FeLaSi$_3$ (space group I4mm) by SCAN => N(E) within ~0.2 eV of E$_F$ 0.436 states/eV per atom
LaRhAuGa2 (space group P4/nmm) by r²SCAN => mean atomic volume 20 Å³ per atom
B2 IrAl (space group Pm-3m), at 300 K by r²SCAN (remark: metallic, and in good metals electrons carry most of the heat; the lattice part leaves out scattering by electrons, so may be too high) => electronic thermal conductivity from the Wiedemann–Franz law at 300 K 230 W/m·K, κ$_L$ 46 W/m·K, monoisotopic lattice thermal conductivity 48 W/m·K, polycrystalline lattice thermal conductivity (100 nm grain size) 26 W/m·K, thermal diffusivity α (lattice only) 17 mm²/s, volumetric specific heat at constant volume 2.75 MJ/(m³ K), anharmonic phonon line width in % of frequency (heat-capacity-weighted average) 0.36
LuAG (Al$_5$Lu$_3$O$_{12}$), Vac$_{O}$ by r2SCAN with HSE06 band edges (remark: further charges may be stable) => no. of unpaired e⁻ (charge +2) 0.00, no. of unpaired e⁻ (charge +1) 1, no. of unpaired e⁻ (charge 0) 0.00
Nd$_5$AsSe$_4$ (space group Immm), spin-orbit: if heavy by r2SCAN with the coupling to phonons => electronic heat capacity coefficient calculated with r2SCAN, after any correction for spin-orbit interaction 16.98 mJ/(mol K²)
C$_8$H$_{13}$NO$_5$S (space group Cmc2$_1$) by r2SCAN+rVV10 => C11 34.3 GPa, C12 2.9 GPa, C13 6.0 GPa, C22 22.7 GPa, C23 8.6 GPa, C33 33.6 GPa
Ru$_3$NiP$_2$ (space group Pmc2$_1$) by r²SCAN => N_3d(E$_F$) of Ni in states/(eV·Ni atom) 0.88, N_4d(E$_F$) of Ru in states/(eV·Ru atom) 1.04, N_3p(E$_F$) of P in states/(eV·P atom) 0.17
TiCoSi (space group Pnma), at 2 GPa by PBEsol+DMFT => highest long-lived on-site d-electron moment in the paramagnetic (PM) phase 0.155 Bohr magnetons, instantaneous d-shell moment (maximum over sites) 1.615 Bohr magnetons, ratio of the quasiparticle effective mass to the band mass 1.252
YBC (space group C2/m) by r²SCAN => intensity reflection coefficient at 450 nm 27 %, intensity reflection coefficient at 550 nm 31 %, intensity reflection coefficient at 633 nm 42 %, intensity reflection coefficient at 650 nm 43 %
ZnMgNa$_2$B$_2$N$_4$ (space group C222) by GGA-PBEsol => computed band gap 1.6 eV
Al$_2$Zn$_9$Ca$_3$ (space group Immm) by r²SCAN => ρλ along the worst axis 19.4 ×10⁻¹⁶ Ω m²
Mg2CdZn2Se5 (space group Imm2) by r2SCAN and r2SCAN+rVV10 => n (E ∥ a) 2.343, refractive index for light polarized along the b axis 2.318, refractive index for polarisation parallel to the c-axis 2.328
HfCd$_2$PbO$_6$ (space group R3), Vac$_{O}^{0}$, O-rich by r²SCAN => defect formation energy 2.1 eV
IrRhLaO$_6$ (space group P$\bar{3}$1c) by r²SCAN => electric field gradient V$_{zz}$ at La -7.63 ×10²¹ V/m², EFG asymmetry parameter η at the La site 0.00, La NQCC (absolute value) 38.0 MHz, frequency of the uppermost La NQR line 8.15 MHz, EFG asymmetry parameter η at the Rh site 0.00
Zn$_3$MnTe$_4$ (space group P$\bar{4}$2m) by SCAN+rVV10 => largest single-site spin moment (m$_{max}$) 4.298 Bohr magnetons
Pt$_2$NiRb$_2$S$_4$ (space group Fmmm) by HSE => computed band gap 2.0 eV
ZnInAlSe4 (space group I-4) by r2SCAN and r2SCAN+rVV10 => highest linear electro-optical (Pockels) coefficient 3.80 pm/V, maximum electro-optic figure of merit n³r 59.0 pm/V, maximum electro-optic figure of merit n³r/ε (ε along the field) 6.35 pm/V
Pb$_4$Rb$_3$F$_{12}$ (space group Im$\bar{3}$) by r²SCAN => per-atom electron population of the occupied F(2p) states 5.6, occupied F 2p band centre relative to E$_F$ -3.33 eV
HfTe$_4$ (space group P4/mcc) by r²SCAN => r²SCAN fraction of the positive part of CTE(300 K) compensated by modes with γ$_i$ < 0 0.00 %, α$_V$/3 at 300 K (r2SCAN, full QHA) 12.5 ppm/K, r2SCAN linear thermal expansion coefficient (LTEC) along the direction of maximum expansion at 300 K 12.6 ppm/K, lowest principal thermal expansivity at 300 K from r²SCAN 11.6 ppm/K, minimum axial CTE at 300 K (r2SCAN) 11.6 ppm/K
chalcostibite-type CuSbSe$_2$, Vac$_{Se}$, site 4c at 0.12 0.25 0.32, in the growth that favours it most by r2SCAN+rVV10 with HSE06 band edges (remark: further charges may be stable) => defect formation energy at the valence band maximum (q = +2) 0.80 eV, defect formation energy at the valence band maximum (q = +1) 1.70 eV, defect formation energy at the valence band maximum (q = 0) 1.70 eV
La6Ga2Sn (space group Immm) by r²SCAN => C44 19.1 GPa, C55 13.9 GPa, C66 15.9 GPa
Mg8Ir2Zn (space group C2/m) by r²SCAN => intensity reflection coefficient at 450 nm 63 %, intensity reflection coefficient at 550 nm 66 %, intensity reflection coefficient at 633 nm 64 %, intensity reflection coefficient at 650 nm 64 %
rhombohedral Bi by r2SCAN+rVV10 => root-mean-square displacement of Bi along one axis at 0 K 0.038 Å
Heusler AlHfPd$_2$(111) surface (space group Fm$\bar{3}$m), Al-terminated, with Pd beneath and, on the other side, Pd-terminated, with Hf beneath by r²SCAN => mean surface excess energy per unit area 1.86 J m⁻², half the trace of the mean surface stress tensor (tensile positive) 0.1 N/m